formula & space group & method & volume of the unit cell [Å³] & number of atoms in the cell \\
\hline
Ba$_2$SrSeO$_6$ & Fm-3m & MS2 & 589.3 & 40 \\